{"compound": "ZrTe2", "space_group": "R-3m", "method": "r²SCAN+D4", "volume per atom [A^3/atom]": 32.7}
{"compound": "Zr6PdGa", "space_group": "Pm-3, cubic", "method": "r2SCAN meta-GGA", "wavelength of the dip in R(λ) [nm]": 470, "reflectance R(λ_dip) [%]": 58}